DFT-HSE06 predicts that cubic Mo3 Rh1 [Pm-3n] (constrained to the Nb₃Rh lattice) has a density of electronic states g(E) within roughly 0.2 eV on either side of the Fermi level of 1.120 states/eV per atom.
DFT-HSE06 gives Y2NO [R-3m] (on the lattice of Sc2NO) a density of electronic states g(E) within roughly 0.2 eV on either side of the Fermi level of 0.166 states/eV per atom and a mean magnitude of the group velocity on the Fermi surface of 10.95 10⁵ m/s.
DFT-r2SCAN predicts that monoclinic Ge4 Ni1 Pd5 [Pm] (under uniaxial strain of +1.5% in the [100] direction) has a density of electronic states g(E) within roughly 0.2 eV on either side of the Fermi level of 0.200 states/eV per atom, a ΔE vs. the undeformed cell of 0.760 meV/atom and a uniaxial stress (+ tensile, − compressive) of 0.899 GPa.
DFT-PBEsol gives hexagonal Mg2 Sc1 Zn6 [P6/mmm] (constrained to the Mg₂TiZn₆ lattice) a density of electronic states g(E) within roughly 0.2 eV on either side of the Fermi level of 0.454 states/eV per atom.